{"formula": "LaYTiO5", "sg": "Pnma", "xc": "PET-MAD, harmonic, on a structure that the potential relaxed and DFT didn't", "ratio of the lowest phonon gap's upper edge to its lower (1 if there is no gap) by a learned potential": 1.07, "zero-point energy by a learned potential [meV per atom]": 60.8, "vibrational entropy at 298 K by a learned potential [J/(mol K)]": 166.4}
{"formula": "Pt2O2F3", "sg": "C2/c, No. 15", "xc": "r²SCAN", "energy above hull [meV/atom]": 27, "cohesive energy [eV/atom]": 3.83, "states at Fermi level [per eV per atom]": 0.20, "unenhanced Sommerfeld coefficient [mJ/(mol K²)]": 3.36, "density [g/cm³]": 9.66, "formation energy with spin-orbit coupling [eV/atom]": -1.040}
{"formula": "La13Mg2", "sg": "P-1, No. 2", "xc": "r²SCAN", "energy above hull [meV/atom]": 29, "cohesive energy [eV/atom]": 3.65, "states at Fermi level [per eV per atom]": 1.23, "unenhanced Sommerfeld coefficient [mJ/(mol K²)]": 43.4, "density [g/cm³]": 5.76}
{"formula": "Sc3MgAg4", "sg": "P4/mmm, No. 123", "xc": "r²SCAN", "energy above hull [meV/atom]": 12, "cohesive energy [eV/atom]": 3.41, "states at Fermi level [per eV per atom]": 0.66, "unenhanced Sommerfeld coefficient [mJ/(mol K²)]": 12.40, "density [g/cm³]": 6.28}
{"formula": "La2CoCuAg", "sg": "P21/m", "xc": "r²SCAN", "energy above hull [meV/atom]": 52, "cohesive energy [eV/atom]": 4.00, "states at Fermi level [per eV per atom]": 0.70, "unenhanced Sommerfeld coefficient [mJ/(mol K²)]": 8.20, "density [g/cm³]": 7.13}
{"formula": "Sr6CaMg", "sg": "I4/mmm, No. 139", "xc": "r²SCAN", "energy above hull [meV/atom]": 52, "cohesive energy [eV/atom]": 1.80, "states at Fermi level [per eV per atom]": 0.91, "unenhanced Sommerfeld coefficient [mJ/(mol K²)]": 17.12, "density [g/cm³]": 2.45}
{"formula": "amorphous Sn6Se94", "xc": "r2SCAN+rVV10", "remark": "a learned potential made the glass", "vibrational entropy at 300 K [k_B per atom]": 5.40, "zero-point energy [meV/atom]": 23.9}
{"formula": "Hf2GaGe3", "sg": "Amm2, No. 38", "xc": "r²SCAN", "energy above hull [meV/atom]": 0.0, "cohesive energy [eV/atom]": 5.04, "states at Fermi level [per eV per atom]": 0.23, "unenhanced Sommerfeld coefficient [mJ/(mol K²)]": 3.24, "density [g/cm³]": 10.12, "formation energy with spin-orbit coupling [eV/atom]": -0.509}
{"formula": "B19 TiPt", "sg": "Pmma", "xc": "PBEsol+DMFT", "electronic heat capacity coefficient γ [mJ/(mol K²)]": 5.690}
{"formula": "SrPdAu4In", "sg": "I-4m2, No. 119", "xc": "r²SCAN", "energy above hull [meV/atom]": 0.0, "cohesive energy [eV/atom]": 3.69, "states at Fermi level [per eV per atom]": 0.44, "unenhanced Sommerfeld coefficient [mJ/(mol K²)]": 7.21, "density [g/cm³]": 12.86, "formation energy with spin-orbit coupling [eV/atom]": -0.551}
{"formula": "HfCuSiAs", "sg": "P4/nmm, No. 129", "xc": "r²SCAN", "energy above hull [meV/atom]": 12, "cohesive energy [eV/atom]": 5.04, "states at Fermi level [per eV per atom]": 0.15, "unenhanced Sommerfeld coefficient [mJ/(mol K²)]": 1.40, "density [g/cm³]": 9.03, "formation energy with spin-orbit coupling [eV/atom]": -0.586}
{"formula": "Co4Ga3Ge", "sg": "R3, No. 146", "xc": "r²SCAN", "energy above hull [meV/atom]": 50, "cohesive energy [eV/atom]": 4.03, "states at Fermi level [per eV per atom]": 0.77, "unenhanced Sommerfeld coefficient [mJ/(mol K²)]": 14.48, "density [g/cm³]": 8.82}
{"formula": "Mn3O5F", "sg": "C2/m, No. 12", "xc": "r2SCAN+U", "energy above hull [meV/atom]": 43, "states at Fermi level [per eV per atom]": 0.19, "unenhanced Sommerfeld coefficient [mJ/(mol K²)]": 3.96, "density [g/cm³]": 4.95}
{"formula": "AgCu2Al", "sg": "P-6m2", "xc": "PET-OMAD-S (machine-learned potential)", "entropy at 298.15 K [J/(mol K)]": 136.64}
{"formula": "Zr9TiIn2", "sg": "P4/mmm, No. 123", "xc": "r²SCAN", "energy above hull [meV/atom]": 31, "cohesive energy [eV/atom]": 5.23, "states at Fermi level [per eV per atom]": 0.89, "unenhanced Sommerfeld coefficient [mJ/(mol K²)]": 25.2, "density [g/cm³]": 6.84}
{"formula": "ZrTiMn2", "sg": "Fm-3m, No. 225", "case": "double counting: fixed, bands: pbesol, kelvin: 600", "xc": "PBEsol+DMFT at 600 K with a fixed double counting", "magnetic ions' share of the states at the poorer edge of the gap by DMFT, taken as 0 if there is no gap or a wide band sets it [%]": 0.00, "electronic heat capacity coefficient by DMFT [mJ/(mol K²)]": 33.2}